Computed values

formula & symmetry & system & functional & remark & thermopower at 600 K for a doping level of 1e+18 cm⁻³ [μV/K] & thermopower at 600 K for a doping level of 1e+19 cm⁻³ [μV/K] & thermopower at 600 K for a doping level of 1e+20 cm⁻³ [μV/K] & thermopower at 600 K for a doping level of 1e+21 cm⁻³ [μV/K] \\
\hline
covellite CuS & P6₃/mmc, no. 194 & holes & r²SCAN + SOC & The undoped crystal's own electrons and holes change the coefficient by 10 μV/K or more up to 10²¹ per cm³ at 300 K, up to 10²¹ at 600 K and up to 10²¹ at 900 K, and the second set's often at heavier doping and lower temperature too. Those values hang on the overlap, and on giving electrons and holes the same relaxation time. r2SCAN can close a real gap. HSE06 gives these bands no gap & 16 & 16 & 16 & 14 \\